trigonal cesium lithium mercury fluoride CsLiHgF6 (space group #163) | DFT (r2SCAN) | volume of the conventional unit cell (Z = 2) 334.6 Å³
BaSrScGaSnO3 (space group Pbcm) | DFT (r2SCAN) | unit cell volume 616.3 Å³ | number of formula units Z 4
Cd3AsBi (space group Cmme) | DFT (PBE) | unit-cell volume 596.9 Å³ | number of formula units Z 4 | volume per atom 29.84 Å³
tetragonal strontium platinum arsenide SrPtAs (space group #109) | SCAN | volume of the conventional unit cell (Z = 4) 272.5 Å³
hexagonal Ca1 O1 Se1 Zn1 (space group #186) | DFT (r2SCAN) | unit-cell volume 149.5 Å³ | number of atoms in the cell 8
Sn3ZrSe8 (space group P-3m1) | PBE+D3(BJ) | unit-cell volume (12 atoms) 303.7 Å³ | volume per atom 25.30 Å³
NiTa2O6 (space group P42/mnm) | r2SCAN+rVV10 | volume of the unit cell 201.4 Å³ | number of formula units Z 2
tetragonal ordered MgS0.6Te0.4 (space group #119) | DFT (PBEsol) | volume of the unit cell (20 atoms) 536.0 Å³
orthorhombic silver indium antimonide AgInSb (space group #46) | DFT (PBEsol) | volume of the unit cell (Z = 4) 273.3 Å³
cubic Pt1 S1 Te1 (space group #216) | PET-OMat-S (machine-learned potential) | unit cell volume 1248 Å³ | number of formula units Z 16
orthorhombic tantalum rhodium boride TaRhB3 (space group #63) | DFT (r2SCAN) | volume of the unit cell 187.2 Å³ | number of atoms in the cell 20
orthorhombic Ge1 Si1 Ta2 Zr2 (space group #74) | GAM | unit cell volume 432.5 Å³ | number of formula units Z 4
Os2P2NCl (space group Pc) | DFT (LDA) | conventional cell volume 163.7 Å³ | number of formula units Z 2
layered perovskite Rb2La2Ti3O10 | r2SCAN+U+rVV10 | unit cell volume (Z = 2) 459.7 Å³
TiVFe4Si2 (space group P4/mmm) | DFT (r2SCAN) | conventional cell volume 89.36 Å³ | number of formula units Z 1 | volume per atom 11.17 Å³
tetragonal rubidium lithium zinc telluride RbLiZnTe2 (space group #119) | DFT (r2SCAN) | conventional cell volume (Z = 2) 299.1 Å³ | volume per atom 29.91 Å³
Sn3IrPO4 (space group R3) | DFT (PBE) | volume of the unit cell (hexagonal axes, Z = 3) 430.1 Å³
Y2Rh6Si (space group Fm-3m) | DFT (r2SCAN) | unit-cell volume 590.8 Å³ | number of atoms in the cell 36
monoclinic yttrium silver selenide YAgSe2 (space group #10) | PET-OMat-S (machine-learned potential) | cell volume (8 atoms) 213.1 Å³
hexagonal ordered W0.5Mo0.5Te2 (space group #187) | LDA+SOC | conventional cell volume 144.2 Å³ | number of atoms in the cell 6
monoclinic VW2 intermetallic (space group #12) | DFT (r2SCAN) | volume of the unit cell 179.7 Å³ | number of atoms in the cell 12
Rh3Pt7 (space group C2/m) | DFT (r2SCAN) | cell volume V 298.4 Å³ | number of formula units Z 2
orthorhombic calcium silver copper nitride Ca4AgCuN2 (space group #38) | DFT (PBEsol) | volume of the unit cell (Z = 2) 305.4 Å³
orthorhombic TiIr6Zn5 intermetallic (space group #71) | DFT (r2SCAN) | cell volume 328.6 Å³ | number of atoms in the cell 24 | volume per atom 13.69 Å³